DFT results

Ta3HfBe8 (Fmmm, No. 69) | r²SCAN | theoretical density 9.357 g/cm3 | mean NN distance 2.259 Å | lattice parameter a 6.067 Å | unit-cell edge length b 7.327 Å | length of lattice vector c 12.67 Å | mean bond length between the Ta site and its 12 nearest neighbours 2.595 Å
barium manganate (BaMnO4) (P212121, No. 19) | r2SCAN+U | Curie temperature 30 K | mean-field transition temperature TMF 38 K | Curie–Weiss temperature 38 K | bandwidth of spin-wave excitations 30 meV | spin wave stiffness parameter Dsw 93 meV Å² | exchange constant A 0.41 pJ/m
TiGeO4 (Cmmm, No. 65) | r²SCAN | electron effective mass for density of states calculations 0.69 m0 | effective density of states in the conduction band at room temperature 1.4e+19 cm^-3 | E_CB2 − E_CB1 1.40 eV | valence-band hole effective mass 1.7 m0 | valence-band density-of-states effective mass 1.7 m0 | Nv at room temperature 5.7e+19 cm^-3
Zr6ON2 (Pnnm, No. 58) | r²SCAN | median phonon energy weighted by contribution to the resistivity at 77 K 19 meV
AlGa2AgCa (I-4m2, No. 119) | r²SCAN | electric field gradient Vzz at Ga 2.53 ×10²¹ V/m² | ηQ(Ga) 0.56 | unsigned quadrupole coupling constant (QCC) of Ga 10.5 MHz | highest nuclear quadrupole resonance frequency of gallium 5.50 MHz | electric field gradient Vzz at Al -1.03 ×10²¹ V/m² | ηQ(Al) 0.00
Mg3Si2O5(OH)4 (P31m) | r2SCAN+rVV10 | shear modulus μ 36 GPa | E-modulus 93 GPa; vs experiment: Mg3Si2O5(OH)4 (chrysotile): Young's modulus 160 GPa (asbestos fibres, tensile, along fibre axis)
AlLiCs2As2 (Cmce, No. 64) | r2SCAN+rVV10 | formation energy -0.79 eV/atom
MgTi3Rh4 (R-3m) | r²SCAN (remark: elastically unstable) | theoretical density 8.17 g/cm3
Mg3Sr/HfSiO4 | r²SCAN (remark: a learned potential made the glass; this method failed a lab check: effective work function on HfO₂) | metal gate effective work function 3.68 eV
Y5Hf3N8 (R-3m) | r²SCAN | bulk modulus 209 GPa
SnRh6Tc (P4/mmm, No. 123) | r²SCAN | formation energy -0.22 eV/atom
SnPdSe4 (P2/m, No. 10) | r2SCAN+rVV10 | interband contribution to ε2 at 3 eV 10 | interband contribution to ε2 at 5 eV 6.7
GaBa2AsTe5 (Cmc21, No. 36) | r2SCAN+rVV10 | ΔE_hull 42 meV atom⁻¹ | cohesive energy of the solid 3.61 eV/atom | theoretical density 5.72 g/cm3 | DFT+SOC formation energy -1.043 eV/atom
Co7H (R-3m), u: 6.8, double counting: fixed, kelvin: 600 | PBEsol+DMFT at 600 K with U = 6.8 eV and a fixed double counting | relative DMFT spectral weight of the magnetic ions at the poorer gap edge (taken as 0 for no gap or a gap set by a wide band) 0.00 %
Ag2SbTe2Se (Cmc21) | r²SCAN | density of states within about 0.4 eV of the Fermi energy 0.642 states/eV per atom | Voigt–Reuss–Hill shear modulus 3.69 GPa | VRH-averaged elastic modulus E 10.51 GPa | Poisson's ratio (Hill) 0.423 | longitudinal acoustic velocity (polycrystalline average) 2.145 km/s | transverse sound velocity vt of the polycrystalline aggregate 0.782 km/s
MoTmO4Br (P-1, No. 2) | r²SCAN | bulk modulus 61 GPa